Calculated properties

We ran r2SCAN+rVV10 on glassy (La2O3)0.418(SiO2)0.426(ZrO2)0.156 (remark: a learned potential made the glass) and found that its vibrational specific heat (harmonic, T = 500 K) is 0.466 kJ/(kg K) and its vibrational specific heat (harmonic, T = 600 K) is 0.482 kJ/(kg K).

We ran r2SCAN+rVV10 on U3CeLi3Se8 (space group R-3m, no. 166) and found that its nearest-neighbour Li–Se distance is 2.86 Å, its nearest-neighbour U–Se distance is 2.89 Å and its nearest-neighbour Ce–Se distance is 2.94 Å.